formula & space group & method & result \\
\hline
SrMgAu2Ga2 & P-3m1 & PET-OMat-S (machine-learned potential) & volume of the unit cell 131.3 Å³; number of formula units Z 1 \\
TaSi$_2$C$_3$ & #156 & PET-MAD-S 1.6 (machine-learned potential) & volume of the unit cell (6 atoms) 69.57 Å³; volume per atom 11.59 Å³ \\